## Li2Ni3RuO8 in R-3
r²SCAN+U results
density: 4.99 g/cm3
decomposition energy (negative if stable): 7 meV atom⁻¹

## EuPtSi in Pnma, No. 62
r2SCAN meta-GGA results
density: 10.60 g/cm3
decomposition energy (negative if stable): 134 meV atom⁻¹
cohesive energy per atom: 5.18 eV atom⁻¹
density of states at the Fermi energy: 0.75 per eV per atom

## LuIr₄B₄ in P4₂/n, No. 86
r2SCAN meta-GGA results
density: 14.46 g/cm3
cohesive energy per atom: 6.98 eV atom⁻¹
density of states at the Fermi energy: 0.23 per eV per atom

## AlMo₃Se₃ in P6₃/m, No. 176
r2SCAN meta-GGA results
density: 6.20 g/cm3
decomposition energy (negative if stable): 278 meV atom⁻¹
cohesive energy per atom: 4.35 eV atom⁻¹

## LiCaP in P63/mmc
LAK results
density: 2.24 g/cm3

## ZnSi₂As₂ in P222₁, No. 17
r2SCAN meta-GGA results
density: 4.09 g/cm3
cohesive energy per atom: 3.41 eV atom⁻¹

## Ta₂VO₃ in P4/mmm, No. 123
GGA-PBE results
density: 10.69 g/cm3
decomposition energy (negative if stable): 51 meV atom⁻¹
cohesive energy per atom: 7.13 eV atom⁻¹
density of states at the Fermi energy: 0.50 per eV per atom

## K₄Au(N₃)₂Cl in P3̄m1, No. 164
r²SCAN+rVV10 results
density: 2.70 g/cm3
decomposition energy (negative if stable): 67 meV atom⁻¹
cohesive energy per atom: 3.66 eV atom⁻¹

## Dy₂O₃ in R3̄c, No. 167
r2SCAN meta-GGA results
density: 8.54 g/cm3
decomposition energy (negative if stable): 49 meV atom⁻¹
measured: Dy2O3 (Ia-3): density 8.1 g/cm³ (X-ray density)

## ReCo₃B₂ in P6/mmm, No. 191
GGA-PBE results
density: 11.16 g/cm3
decomposition energy (negative if stable): 245 meV atom⁻¹
cohesive energy per atom: 5.94 eV atom⁻¹
density of states at the Fermi energy: 0.76 per eV per atom

## BaRu₂P₂ in I4/mmm, No. 139
r2SCAN meta-GGA results
density: 6.69 g/cm3
cohesive energy per atom: 5.36 eV atom⁻¹
density of states at the Fermi energy: 0.32 per eV per atom

## Li2BeH4 in Pmn21, no spin
r2SCAN meta-GGA results
density: 0.68 g/cm3
cohesive energy per atom: 2.67 eV atom⁻¹

## CaBrCl in Pmn2₁, No. 31
r²SCAN+rVV10 results
density: 3.16 g/cm3
cohesive energy per atom: 4.19 eV atom⁻¹

## rock-salt TaC, (001) plane strained biaxially by -0.5%
GGA-PBEsol results
density: 14.78 g/cm3
mean NN distance: 2.209 angstrom
min. Ta–1NN distance: 2.209 angstrom
longest Ta bond length in the first coordination shell: 2.223 angstrom
strain perpendicular to the (001) plane: 0.126 %
measured: unstrained TaC (Fm-3m): density 14.48 g/cm³ (theoretical density)

## NaMnVO4 in R-3
r²SCAN+U results
density: 3.17 g/cm3

## Rb₆Po₂S in P6̄2m, No. 189
r²SCAN+rVV10 results
density: 4.17 g/cm3
decomposition energy (negative if stable): 11 meV atom⁻¹
cohesive energy per atom: 2.55 eV atom⁻¹